First-principles data

Crystal & Symmetry & Method & Remark & Net magnetic moment [μB/formula unit] \\
\hline
BiRuSr₂O₆ & P4/mmm & DFT (PBE) & another spin order may be lower & 2.56 \\
Bi₅Ti₃Cs & P6/mmm & AM05 & - & 0.00 \\
MnVP₄ & Cm & DFT (r2SCAN) & - & 0.00 \\
Li₄SiO₄ & Cmcm & hybrid DFT (HSE06) & - & 0.00 \\
LiTiO(PO4) & Pnma & DFT (r2SCAN) & - & 0.00 \\
AlCo₃Y₂ & R3̄m & DFT (r2SCAN) & - & 3.94 \\
antiperovskite Mn3InN & Pm-3m & DFT (r2SCAN) & - & 3.51 \\
BaAu2Sc2O5 & P4/mmm & DFT (r2SCAN) & - & 0.00 \\
Ru₂NbSr₃O₉ & Cmmm & revPBE & another spin order may be lower & 2.95 \\
InTiNi₂ & Fm3̄m & DFT (r2SCAN) & - & 0.00 \\
Cd₃₀Hg₄Te & C2/m & r²SCAN+rVV10 & - & 0.00 \\
La₂Sb & I4/mmm & r²SCAN+rVV10 & the magnetic order is undecided & 0.82 \\